First-principles data

Y8GeSi3Te4 [#166] by r2SCAN+rVV10 -> distance to the convex hull 13 meV/atom, atomization energy per atom 5.29 eV per atom, total density of states (TDOS) at EF 0.12 per eV per atom, band value of the electronic specific heat coefficient 4.5 mJ/(mol K²), density 5.24 g/cm³, formation energy with SOC -1.336 eV per atom
Ni3N [#182], -0.5% uniaxial deformation along [1-100] by PBEsol+DMFT -> γel 8.004 mJ/(mol K²)
sulvanite Cu3VS4 [P-43m] by r2SCAN -> vibrational entropy at 50 K 21.6 J/(mol K), vibrational entropy at 100 K 67.2 J/(mol K), vibrational entropy at 200 K 154.4 J/(mol K), vibrational entropy at 298 K 220.0 J/(mol K), vibrational entropy at 600 K 350.4 J/(mol K), vibrational entropy at 1000 K 450.4 J/(mol K)
NaNbO3 [Pna21] by r2SCAN -> Cv(50 K) 15.0 J/(mol K), Cv(100 K) 45.0 J/(mol K), Cv(200 K) 81.5 J/(mol K), Cv(298 K) 99.0 J/(mol K), Cv(600 K) 116.5 J/(mol K), Cv(1000 K) 121.5 J/(mol K)
LaRh2IrAl4 [#166] by r2SCAN -> distance to the convex hull 98 meV/atom, atomization energy per atom 5.46 eV per atom, total density of states (TDOS) at EF 0.35 per eV per atom, band value of the electronic specific heat coefficient 6.48 mJ/(mol K²), density 7.64 g/cm³, formation energy with SOC -0.913 eV per atom
NbRu [P4/mmm] by PBEsol+DMFT -> γel 6.554 mJ/(mol K²)
GaTaO4 [#65] by r2SCAN -> vibrational entropy at 50 K 7.2 J/(mol K), vibrational entropy at 100 K 25.8 J/(mol K), vibrational entropy at 200 K 70.2 J/(mol K), vibrational entropy at 298 K 109.8 J/(mol K), vibrational entropy at 600 K 198.0 J/(mol K), vibrational entropy at 1000 K 270.6 J/(mol K)
Y4Mg3Ag [P4/mmm] by r2SCAN -> distance to the convex hull 6 meV/atom, atomization energy per atom 3.22 eV per atom, total density of states (TDOS) at EF 0.81 per eV per atom, band value of the electronic specific heat coefficient 15.28 mJ/(mol K²), density 4.17 g/cm³
Ti2Co2NiCuIn2 [P4/nmm], double counting: fixed, bands: r2scan, kelvin: 600 by r2SCAN+DMFT at 600 K with a fixed double counting -> DMFT magnetic-ion character of the band-edge states (lesser of the two edge values, 0 if there is no gap or a broad band defines it) 0.00 %, electronic heat capacity coefficient by DMFT 34.4 mJ/(mol K²)
HfNi7 [#187] by PBEsol+DMFT -> γel 60.264 mJ/(mol K²)
MgZnSeS [#160] by r2SCAN -> Cv(50 K) 24.8 J/(mol K), Cv(100 K) 54.4 J/(mol K), Cv(200 K) 82.0 J/(mol K), Cv(298 K) 90.8 J/(mol K), Cv(600 K) 97.6 J/(mol K), Cv(1000 K) 98.8 J/(mol K)
TiCo7 [#187], ε_biax = +0.75% in the (0001) plane by PBEsol+DMFT -> γel 56.784 mJ/(mol K²)
CaLa4Si3O13 [#173] by r2SCAN -> Cv(50 K) 69 J/(mol K), Cv(100 K) 176 J/(mol K), Cv(200 K) 311 J/(mol K), Cv(298 K) 382 J/(mol K), Cv(600 K) 472 J/(mol K), Cv(1000 K) 504 J/(mol K)
Y2AsSe [#141] by r2SCAN -> distance to the convex hull 0.0 meV/atom, atomization energy per atom 5.39 eV per atom, total density of states (TDOS) at EF 0.33 per eV per atom, band value of the electronic specific heat coefficient 3.08 mJ/(mol K²), density 5.67 g/cm³
Co5In2Ni [#160] by PBEsol+DMFT -> γel 140.48 mJ/(mol K²)
La2Mg17Ru4 [I-42m] by r2SCAN -> distance to the convex hull 10 meV/atom, atomization energy per atom 2.82 eV per atom, total density of states (TDOS) at EF 0.49 per eV per atom, band value of the electronic specific heat coefficient 26.4 mJ/(mol K²), density 3.69 g/cm³
K2CuTe2 [#12] by r2SCAN+rVV10 -> distance to the convex hull 45 meV/atom, atomization energy per atom 2.97 eV per atom, total density of states (TDOS) at EF 0.28 per eV per atom, band value of the electronic specific heat coefficient 3.25 mJ/(mol K²), density 4.01 g/cm³, formation energy with SOC -0.774 eV per atom
NiZnSn [#129] by r2SCAN -> distance to the convex hull 62 meV/atom, atomization energy per atom 3.26 eV per atom, total density of states (TDOS) at EF 0.49 per eV per atom, band value of the electronic specific heat coefficient 3.51 mJ/(mol K²), density 8.22 g/cm³, formation energy with SOC -0.133 eV per atom
Sr6ZrO8 [Fm-3m] by r2SCAN, harmonic -> entropy of lattice vibrations at 298 K at the r2SCAN level 375 J/(mol K), highest Γ-point phonon frequency without LO-TO splitting (r2SCAN) 571 cm⁻¹, r2SCAN imaginary soft-mode frequency (most negative value, 0 if none) 0 cm⁻¹, minimum optical phonon frequency at q = 0 (r2SCAN, imaginary given as negative) 70 cm⁻¹, average phonon frequency (r2SCAN) 257 cm⁻¹, vibrational zero-point energy at the r²SCAN level 47.9 meV/atom
CsGdHgSe3 [#63] by r2SCAN+rVV10 -> vibrational entropy at 50 K 58.8 J/(mol K), vibrational entropy at 100 K 130.2 J/(mol K), vibrational entropy at 200 K 222.6 J/(mol K), vibrational entropy at 298 K 280.2 J/(mol K), vibrational entropy at 600 K 383.4 J/(mol K), vibrational entropy at 1000 K 459.6 J/(mol K)
TiWVC3 [#156], ε_biax = +1% in the (10-10) plane by PBEsol+DMFT -> γel 7.626 mJ/(mol K²)
Hf2Te3 [R-3] by r2SCAN+rVV10 -> distance to the convex hull 11 meV/atom, atomization energy per atom 5.08 eV per atom, total density of states (TDOS) at EF 0.37 per eV per atom, band value of the electronic specific heat coefficient 4.35 mJ/(mol K²), density 8.91 g/cm³, formation energy with SOC -0.900 eV per atom
Hf2TaAl [#123] by r2SCAN -> distance to the convex hull 85 meV/atom, atomization energy per atom 6.25 eV per atom, total density of states (TDOS) at EF 0.90 per eV per atom, band value of the electronic specific heat coefficient 8.48 mJ/(mol K²), density 12.05 g/cm³, formation energy with SOC -0.179 eV per atom
monoclinic double perovskite Sr2YNbO6 by r2SCAN -> vibrational entropy at 50 K 17 J/(mol K), vibrational entropy at 100 K 63 J/(mol K), vibrational entropy at 200 K 157 J/(mol K), vibrational entropy at 298 K 232 J/(mol K), vibrational entropy at 600 K 388 J/(mol K), vibrational entropy at 1000 K 511 J/(mol K)